Calculated properties

With r2SCAN+rVV10, we obtain for ordered InSe₀.₂₅S₀.₇₅ (Pmn2₁) an energy above hull of 143 meV/atom, a cohesive energy of 3.36 eV/atom and a density of 4.36 g/cm³.